Calculated properties

Crystal & Symmetry & Functional & Result \\
\hline
Hf$_2$NiN & Cmcm, orthorhombic & r²SCAN & average Hf Bader charge 1.60 e; average Ni Bader charge -1.23 e; average N Bader charge -1.97 e \\
Ca3Cu2Zn2Bi4 & P-3m1 & r2SCAN+rVV10 & average Ca Bader charge 1.41 e; average Cu Bader charge -0.29 e; average Zn Bader charge 0.32 e; average Bi Bader charge -1.08 e \\
Pb2As2O7 & C2/m & r²SCAN & average Pb Bader charge 1.53 e; average As Bader charge 2.84 e; average O Bader charge -1.25 e \\
K$_2$PbTh$_2$Te$_6$ & C2/m, monoclinic & r2SCAN+rVV10 & average K Bader charge 0.80 e; average Pb Bader charge 0.80 e; average Th Bader charge 2.06 e; average Te Bader charge -1.09 e \\
Sb$_6$O$_{13}$ & P2$_1$/m, monoclinic & r²SCAN & average Sb Bader charge 2.77 e; average O Bader charge -1.28 e \\
Hf$_2$ZrNiCu$_2$Ga$_3$ & Amm2, orthorhombic & r²SCAN & average Hf Bader charge 1.55 e; average Zr Bader charge 1.53 e; average Ni Bader charge -0.99 e; average Cu Bader charge -1.29 e; average Ga Bader charge -0.36 e \\
ZrOSe & P4/nmm, tetragonal & r²SCAN & average Zr Bader charge 2.38 e; average O Bader charge -1.34 e; average Se Bader charge -1.04 e \\
Mg$_4$PdGa & C2/c, monoclinic & r²SCAN & average Mg Bader charge 1.40 e; average Pd Bader charge -2.77 e; average Ga Bader charge -2.82 e \\
Ni$_4$Zn$_3$Sn & I4/mmm, tetragonal & r²SCAN & average Ni Bader charge -0.27 e; average Zn Bader charge 0.25 e; average Sn Bader charge 0.35 e \\
C$_{17}$H$_{17}$N$_3$O$_2$S & P2$_1$, monoclinic & r2SCAN+rVV10 & average C Bader charge -0.03 e; average H Bader charge 0.07 e; average O Bader charge -1.38 e; average N Bader charge -0.16 e; average S Bader charge 2.65 e \\
La2ScSnO & P4/mmm & r²SCAN & average La Bader charge 1.15 e; average Sc Bader charge 1.16 e; average Sn Bader charge -1.94 e; average O Bader charge -1.51 e \\
Co$_2$CuGa$_3$ & P4/mmm, tetragonal & r²SCAN & average Co Bader charge -0.32 e; average Cu Bader charge -0.18 e; average Ga Bader charge 0.28 e \\
BaAu$_6$Bi$_2$ & Immm, orthorhombic & r2SCAN+rVV10 & average Ba Bader charge 1.40 e; average Au Bader charge -0.44 e; average Bi Bader charge 0.61 e \\
NiRu3P4 & Pm & r²SCAN & average Ni Bader charge 0.27 e; average Ru Bader charge 0.13 e; average P Bader charge -0.17 e \\
BPt3Sm & P4mm & r²SCAN & average Sm Bader charge 1.78 e; average Pt Bader charge -0.71 e; average B Bader charge 0.35 e \\
La$_5$Zn$_2$Sb & I4/mcm, tetragonal & r²SCAN & average La Bader charge 0.96 e; average Zn Bader charge -1.48 e; average Sb Bader charge -1.83 e \\
NiCuGa & Cm, monoclinic & r²SCAN & average Ni Bader charge -0.25 e; average Cu Bader charge -0.06 e; average Ga Bader charge 0.31 e \\
NiSn(SO$_4$)$_2$ & C2/m, monoclinic & r2SCAN+U & average Ni Bader charge 1.48 e; average Sn Bader charge 1.64 e; average S Bader charge 4.08 e; average O Bader charge -1.41 e \\
AgNb$_3$S$_6$ & P6$_3$/mcm, hexagonal & r²SCAN & average Ag Bader charge 0.58 e; average Nb Bader charge 1.68 e; average S Bader charge -0.94 e \\
Ag$_2$InGa$_6$ & C2/m, monoclinic & r²SCAN & average Ag Bader charge -0.33 e; average In Bader charge 0.31 e; average Ga Bader charge 0.06 e \\
ScIrPtIn & I$\bar{4}$m2, tetragonal & r²SCAN & average Sc Bader charge 1.65 e; average Ir Bader charge -1.18 e; average Pt Bader charge -1.14 e; average In Bader charge 0.67 e \\
La$_2$Ir$_2$In & C2/c, monoclinic & r²SCAN & average La Bader charge 1.43 e; average Ir Bader charge -1.38 e; average In Bader charge -0.11 e \\
Cs$_2$KNpF$_6$ & R$\bar{3}$m, rhombohedral & r2SCAN+U & average Cs Bader charge 0.92 e; average K Bader charge 0.89 e; average Np Bader charge 2.29 e; average F Bader charge -0.84 e \\
CoIn & P6/mmm, hexagonal & r²SCAN & average Co Bader charge -0.20 e; average In Bader charge 0.20 e \\
La$_3$Ge$_4$ & Cmcm, orthorhombic & r²SCAN & average La Bader charge 1.40 e; average Ge Bader charge -1.05 e \\
LaBi$_5$ & Cmmm, orthorhombic & r2SCAN+rVV10 & average La Bader charge 1.39 e; average Bi Bader charge -0.28 e \\
Cs$_2$CaCl$_3$F & Immm, orthorhombic & r2SCAN+rVV10 & average Cs Bader charge 0.86 e; average Ca Bader charge 1.62 e; average Cl Bader charge -0.83 e; average F Bader charge -0.86 e \\
CaLaY$_2$Se$_4$ & P2/m, monoclinic & r2SCAN+rVV10 & average Ca Bader charge 1.42 e; average La Bader charge 1.50 e; average Y Bader charge 1.73 e; average Se Bader charge -1.60 e \\
Ta$_2$Rh$_4$Zn$_3$ & C2/m, monoclinic & r²SCAN & average Ta Bader charge 1.44 e; average Rh Bader charge -0.85 e; average Zn Bader charge 0.18 e \\
Mn6O7F5 & P1 & r2SCAN+U & average Mn Bader charge 1.93 e; average O Bader charge -1.11 e; average F Bader charge -0.77 e \\
TiVMo$_3$ & Cmcm, orthorhombic & r²SCAN & average Ti Bader charge 1.08 e; average V Bader charge 0.65 e; average Mo Bader charge -0.58 e \\
Ti5Mo2Rh & Pbam & r²SCAN & average Ti Bader charge 1.06 e; average Mo Bader charge -1.53 e; average Rh Bader charge -2.21 e \\